DFT results

Mg3Co3Si8 (space group F-43m) was studied in HSE06, where its calculated band gap equals 0.00 eV.
Within HSE06, La2MgZnTe5 (space group Cmc21) is found to have a calculated band gap of 1.37 eV.